Task: estimate the DFT (PBEsol) result for Pb₄Er₄HgS₁₁ in No. 12 (remark: 4f moments left out).
Answer: total magnetic moment per formula unit 0.00 Bohr magnetons

Q: What does PBE+U give for Ba₃YNiO₆ in No. 167 (remark: another spin order may be lower)?
A: The total magnetic moment per formula unit is 1.00 Bohr magnetons.

Task: estimate the DFT (PBEsol) result for La₃Mg₂N₄ in No. 166.
Answer: net moment 0.00 μB/formula unit

Q: What does r2SCAN meta-GGA give for Sr₂PCl in No. 166?
A: The magnetic moment per formula unit is 0.00 μB.